* Na4PbGe2Te6 (space group C2): r2SCAN+rVV10 main component Vzz of the EFG tensor at Pb -0.36 ×10²¹ V/m², η of the EFG at Pb 0.04, main component Vzz of the EFG tensor at Ge -4.23 ×10²¹ V/m², η of the EFG at Ge 0.05, size of the Ge NMR quadrupolar coupling CQ 20.0 MHz, position of the highest-frequency peak in the germanium NQR spectrum 3.34 MHz
* RaInP (space group Pnma): r2SCAN+rVV10 main component Vzz of the EFG tensor at P 7.73 ×10²¹ V/m², η of the EFG at P 0.28
* Li2Zr2Ni2GaAl (space group P-4m2): r²SCAN main component Vzz of the EFG tensor at Li 0.008 ×10²¹ V/m², η of the EFG at Li 0.92, size of the Li NMR quadrupolar coupling CQ 0.0081 MHz, position of the highest-frequency peak in the lithium NQR spectrum 0.0046 MHz, main component Vzz of the EFG tensor at Ni 0.53 ×10²¹ V/m², η of the EFG at Ni 0.97
* BiCu2O4 (space group I41/a): r²SCAN main component Vzz of the EFG tensor at Bi 2.49 ×10²¹ V/m², η of the EFG at Bi 0.54, size of the Bi NMR quadrupolar coupling CQ 25.5 MHz, position of the highest-frequency peak in the bismuth NQR spectrum 4.14 MHz, main component Vzz of the EFG tensor at Cu -9.14 ×10²¹ V/m², η of the EFG at Cu 0.10
* C2H12F6N2O6P2U2 (space group P-1): r2SCAN+rVV10 main component Vzz of the EFG tensor at N 1.97 ×10²¹ V/m², η of the EFG at N 0.20, size of the N NMR quadrupolar coupling CQ 0.975 MHz, position of the highest-frequency peak in the nitrogen NQR spectrum 0.781 MHz, main component Vzz of the EFG tensor at C 3.89 ×10²¹ V/m², η of the EFG at C 0.40
* NiTiTaO6 (space group P42nm): r2SCAN+U main component Vzz of the EFG tensor at Ni -9.41 ×10²¹ V/m², η of the EFG at Ni 0.07, size of the Ni NMR quadrupolar coupling CQ 36.8 MHz, position of the highest-frequency peak in the nickel NQR spectrum 18.4 MHz, main component Vzz of the EFG tensor at Ti -3.64 ×10²¹ V/m², η of the EFG at Ti 0.78
* Y2Ni6B (space group Fm-3m): r²SCAN main component Vzz of the EFG tensor at Y 0.00 ×10²¹ V/m², main component Vzz of the EFG tensor at Ni -1.92 ×10²¹ V/m², η of the EFG at Ni 0.00, size of the Ni NMR quadrupolar coupling CQ 7.54 MHz, position of the highest-frequency peak in the nickel NQR spectrum 3.77 MHz, main component Vzz of the EFG tensor at B 0.00 ×10²¹ V/m²
* GaV2Te4 (space group C2/m): r2SCAN+rVV10 main component Vzz of the EFG tensor at Ga 1.23 ×10²¹ V/m², η of the EFG at Ga 0.20, size of the Ga NMR quadrupolar coupling CQ 5.11 MHz, position of the highest-frequency peak in the gallium NQR spectrum 2.57 MHz, main component Vzz of the EFG tensor at V -1.93 ×10²¹ V/m², η of the EFG at V 0.99
* Ca2MnIrO6 (space group C2/m): r2SCAN+U main component Vzz of the EFG tensor at Ca -3.25 ×10²¹ V/m², η of the EFG at Ca 0.63, size of the Ca NMR quadrupolar coupling CQ 3.21 MHz, position of the highest-frequency peak in the calcium NQR spectrum 0.659 MHz
* BaAu2Ga (space group Pmmn): r²SCAN main component Vzz of the EFG tensor at Ba -7.56 ×10²¹ V/m², η of the EFG at Ba 0.04, size of the Ba NMR quadrupolar coupling CQ 43.1 MHz, position of the highest-frequency peak in the barium NQR spectrum 21.6 MHz, main component Vzz of the EFG tensor at Ga -1.76 ×10²¹ V/m², η of the EFG at Ga 0.96
* Zr3InCN (space group P-3m1): r²SCAN main component Vzz of the EFG tensor at In -25.2 ×10²¹ V/m², η of the EFG at In 0.00, size of the In NMR quadrupolar coupling CQ 471 MHz, position of the highest-frequency peak in the indium NQR spectrum 78.5 MHz, main component Vzz of the EFG tensor at C 0.59 ×10²¹ V/m², η of the EFG at C 0.00
* Na2PuBr2Cl4 (space group C2/m): r2SCAN+U main component Vzz of the EFG tensor at Na 0.147 ×10²¹ V/m², η of the EFG at Na 0.87, size of the Na NMR quadrupolar coupling CQ 0.370 MHz, position of the highest-frequency peak in the sodium NQR spectrum 0.207 MHz, main component Vzz of the EFG tensor at Br 14.8 ×10²¹ V/m², η of the EFG at Br 0.52
* YMg5Cu2 (space group Immm): r²SCAN main component Vzz of the EFG tensor at Y 7.12 ×10²¹ V/m², η of the EFG at Y 0.35, main component Vzz of the EFG tensor at Cu 1.73 ×10²¹ V/m², η of the EFG at Cu 0.24, size of the Cu NMR quadrupolar coupling CQ 9.22 MHz, position of the highest-frequency peak in the copper NQR spectrum 4.65 MHz
* NaTl3Pa2S6 (space group C2/m): r2SCAN+rVV10 main component Vzz of the EFG tensor at Na 0.74 ×10²¹ V/m², η of the EFG at Na 0.26, size of the Na NMR quadrupolar coupling CQ 1.86 MHz, position of the highest-frequency peak in the sodium NQR spectrum 0.942 MHz
* RbFeTe2 (space group C2/c): r2SCAN+rVV10 main component Vzz of the EFG tensor at Rb 1.13 ×10²¹ V/m², η of the EFG at Rb 0.35, size of the Rb NMR quadrupolar coupling CQ 3.63 MHz, position of the highest-frequency peak in the rubidium NQR spectrum 1.85 MHz, main component Vzz of the EFG tensor at Fe -0.86 ×10²¹ V/m², η of the EFG at Fe 0.00
* Sc7Sn3C2 (space group Cmmm): r²SCAN main component Vzz of the EFG tensor at C -0.46 ×10²¹ V/m², η of the EFG at C 0.43
* Ba2Ag2TeSF2 (space group P4mm): r²SCAN main component Vzz of the EFG tensor at Ag 1.19 ×10²¹ V/m², η of the EFG at Ag 0.34, main component Vzz of the EFG tensor at Te 15.3 ×10²¹ V/m², η of the EFG at Te 0.00, main component Vzz of the EFG tensor at S 0.23 ×10²¹ V/m², η of the EFG at S 0.00
* BaAu6Al (space group R-3m): r²SCAN main component Vzz of the EFG tensor at Ba -5.45 ×10²¹ V/m², η of the EFG at Ba 0.00, size of the Ba NMR quadrupolar coupling CQ 31.1 MHz, position of the highest-frequency peak in the barium NQR spectrum 15.5 MHz, main component Vzz of the EFG tensor at Al 5.20 ×10²¹ V/m², η of the EFG at Al 0.00
* K2SnF6 (space group P-3m1): r²SCAN main component Vzz of the EFG tensor at K -0.62 ×10²¹ V/m², η of the EFG at K 0.00, size of the K NMR quadrupolar coupling CQ 0.901 MHz, position of the highest-frequency peak in the potassium NQR spectrum 0.451 MHz, main component Vzz of the EFG tensor at Sn 3.72 ×10²¹ V/m², η of the EFG at Sn 0.00
* NdAl2Ge2 (space group P-3m1): r²SCAN main component Vzz of the EFG tensor at Al -0.33 ×10²¹ V/m², η of the EFG at Al 0.00, size of the Al NMR quadrupolar coupling CQ 1.18 MHz, position of the highest-frequency peak in the aluminum NQR spectrum 0.354 MHz, main component Vzz of the EFG tensor at Ge -2.07 ×10²¹ V/m², η of the EFG at Ge 0.00
* Sr2NpO4 (space group Pbam): r2SCAN+U main component Vzz of the EFG tensor at Sr -5.14 ×10²¹ V/m², η of the EFG at Sr 0.54, size of the Sr NMR quadrupolar coupling CQ 37.9 MHz, position of the highest-frequency peak in the strontium NQR spectrum 6.17 MHz
* LaAsS3 (space group Pna21): r²SCAN main component Vzz of the EFG tensor at La -6.68 ×10²¹ V/m², η of the EFG at La 0.41, size of the La NMR quadrupolar coupling CQ 33.3 MHz, position of the highest-frequency peak in the lanthanum NQR spectrum 7.01 MHz, main component Vzz of the EFG tensor at As -12.2 ×10²¹ V/m², η of the EFG at As 0.24
* SrPt3Al9 (space group R32): r²SCAN main component Vzz of the EFG tensor at Sr -0.86 ×10²¹ V/m², η of the EFG at Sr 0.00, size of the Sr NMR quadrupolar coupling CQ 6.33 MHz, position of the highest-frequency peak in the strontium NQR spectrum 1.05 MHz
* PtSO4 (space group P42/m): r²SCAN main component Vzz of the EFG tensor at S -1.46 ×10²¹ V/m², η of the EFG at S 0.00, size of the S NMR quadrupolar coupling CQ 2.44 MHz, position of the highest-frequency peak in the sulfur NQR spectrum 1.22 MHz, main component Vzz of the EFG tensor at O 14.5 ×10²¹ V/m², η of the EFG at O 0.58
* ScNiIrGa (space group I-4m2): r²SCAN main component Vzz of the EFG tensor at Sc -0.42 ×10²¹ V/m², η of the EFG at Sc 0.00, size of the Sc NMR quadrupolar coupling CQ 2.25 MHz, position of the highest-frequency peak in the scandium NQR spectrum 0.481 MHz, main component Vzz of the EFG tensor at Ni -1.39 ×10²¹ V/m², η of the EFG at Ni 0.00
* CsK(OH)I (space group P21/m): r2SCAN+rVV10 main component Vzz of the EFG tensor at H 4.55 ×10²¹ V/m², η of the EFG at H 0.00, size of the H NMR quadrupolar coupling CQ 0.314 MHz, position of the highest-frequency peak in the hydrogen NQR spectrum 0.236 MHz, main component Vzz of the EFG tensor at I -5.56 ×10²¹ V/m², η of the EFG at I 0.10
* La3Co2Cu4 (space group C2/m): r²SCAN main component Vzz of the EFG tensor at Co 2.33 ×10²¹ V/m², η of the EFG at Co 0.06, size of the Co NMR quadrupolar coupling CQ 23.7 MHz, position of the highest-frequency peak in the cobalt NQR spectrum 5.07 MHz
* Cs3CaNp3S8 (space group R-3m): r2SCAN+rVV10 main component Vzz of the EFG tensor at Cs -13.5 ×10²¹ V/m², η of the EFG at Cs 0.70, size of the Cs NMR quadrupolar coupling CQ 1.12 MHz, position of the highest-frequency peak in the cesium NQR spectrum 0.228 MHz, main component Vzz of the EFG tensor at Ca 1.24 ×10²¹ V/m², η of the EFG at Ca 0.00
* CuCr4GeS8 (space group F-43m): r²SCAN main component Vzz of the EFG tensor at Cu 0.00 ×10²¹ V/m², main component Vzz of the EFG tensor at Cr -1.36 ×10²¹ V/m², η of the EFG at Cr 0.00, size of the Cr NMR quadrupolar coupling CQ 4.93 MHz, position of the highest-frequency peak in the chromium NQR spectrum 2.46 MHz, main component Vzz of the EFG tensor at Ge 0.00 ×10²¹ V/m²
* RbPbSnBr5 (space group C2/c): r2SCAN+rVV10 main component Vzz of the EFG tensor at Sn -5.88 ×10²¹ V/m², η of the EFG at Sn 0.85
* LiSr2PtN2 (space group Pmmm): r²SCAN main component Vzz of the EFG tensor at Li -0.72 ×10²¹ V/m², η of the EFG at Li 0.13, size of the Li NMR quadrupolar coupling CQ 0.693 MHz, position of the highest-frequency peak in the lithium NQR spectrum 0.348 MHz, main component Vzz of the EFG tensor at Sr 8.67 ×10²¹ V/m², η of the EFG at Sr 0.16
* HfV2 (space group I4122): r²SCAN main component Vzz of the EFG tensor at Hf 14.5 ×10²¹ V/m², η of the EFG at Hf 0.59, size of the Hf NMR quadrupolar coupling CQ 1182 MHz, position of the highest-frequency peak in the hafnium NQR spectrum 244 MHz, main component Vzz of the EFG tensor at V 4.09 ×10²¹ V/m², η of the EFG at V 0.57